| compound | symmetry | method | remark | result |
|---|---|---|---|---|
| BaPd3Au2 | #191 | r2SCAN meta-GGA | - | cell volume 123.1 Å³; number of atoms in the cell 6; volume per atom 20.52 Å³ |
| Y2Ge2O7 | #12 | DFT (PBE) | - | cell volume (Z = 2) 319.3 Å³; volume per atom 14.52 Å³ |
| Mg5P8 | C2/m | r2SCAN meta-GGA | - | cell volume 476.8 Å³; number of formula units Z 2 |
| Cd2SiTe4 | #121 | DFT-LDA | - | cell volume (14 atoms) 454.9 Å³ |
| Co3Se4 | C2/m | r2SCAN meta-GGA | - | cell volume 236.3 Å³; number of atoms in the cell 14 |
| Fe2RuNi | #166 | SevenNet-0 (machine-learned potential) | - | cell volume (hexagonal axes, 12 atoms) 140.9 Å³ |
| Li2HCl | P4/mbm | PET-OMAD-S (machine-learned potential) | - | cell volume (Z = 2) 108.0 Å³; volume per atom 13.49 Å³ |
| ZrV2NbN4 | #123 | SevenNet-0 (machine-learned potential) | not the ground state | cell volume (Z = 1) 83.28 Å³; volume per atom 10.41 Å³ |
| WNb3 | #10 | DFT (PBEsol) | - | cell volume (Z = 1) 67.59 Å³ |
| K2Ir4BP3 | #99 | DFT (PBEsol) | - | cell volume 190.6 Å³; number of formula units Z 1 |
| Si5C | I-4m2 | optB88-vdW | - | cell volume 201.0 Å³; number of formula units Z 2; volume per atom 16.75 Å³ |
| MgLaPd2 | #166 | DFT (PBEsol) | - | cell volume (hexagonal axes, 12 atoms) 252.8 Å³; volume per atom 21.06 Å³ |